DFT results

SrAu2In2 (Pnma, orthorhombic) by DFT-r2SCAN -> PDOS(EF) of strontium 4d orbitals per eV per atom of Sr 0.46, PDOS(EF) of gold 5d orbitals per eV per atom of Au 0.086, PDOS(EF) of indium 5s orbitals per eV per atom of In 0.063, PDOS(EF) of indium 5p orbitals per eV per atom of In 0.56
SmNi2As2 (I4/mmm, tetragonal) by DFT-r2SCAN -> PDOS(EF) of samarium 5d orbitals per eV per atom of Sm 0.36, PDOS(EF) of nickel 3d orbitals per eV per atom of Ni 0.41, PDOS(EF) of arsenic 4s orbitals per eV per atom of As 0.024, PDOS(EF) of arsenic 4p orbitals per eV per atom of As 0.20